Computed values

Li3P (trilithium phosphide) [#223] by LDA -> cell volume V (Z = 2) 102.4 Å³
Mg2ZnCo2O5 [#44] by r²SCAN+rVV10 -> unit cell volume 234.4 Å³, number of atoms in the cell 20
CsCdIBr2 [#123] by r²SCAN -> cell volume 185.2 Å³, number of formula units Z 1
SrLaRu [#63] by PBEsol -> unit cell volume (Z = 4) 366.2 Å³
Cu2FeF6 [#14] by HSE06 -> conventional cell volume 214.6 Å³, number of formula units Z 2, volume per atom 11.92 Å³
Mg6In8Ga [#148] by r²SCAN -> unit cell volume (hexagonal axes) 1080 Å³, number of atoms in the cell 45
Cs2KH6N3 [#8] by PET-OMat-S (machine-learned potential) -> conventional cell volume (Z = 2) 436.1 Å³
Hf3VN4 [Pmmm] by BLYP (remark: doubtful) -> unit-cell volume (Z = 1) 91.97 Å³, volume per atom 11.50 Å³
Cs2PdBr5 [#139] by HSEsol -> unit-cell volume (64 atoms) 2359 Å³, volume per atom 36.86 Å³
In3W [#225] by r²SCAN -> unit cell volume 336.4 Å³, number of atoms in the cell 16
Sr2TeO5 [#58] by r²SCAN -> cell volume V 556.2 Å³, number of formula units Z 4, volume per atom 17.38 Å³
colquiriite-type lithium strontium hexafluoroaluminate by r²SCAN -> unit cell volume 228.1 Å³, number of atoms in the cell 18, volume per atom 12.67 Å³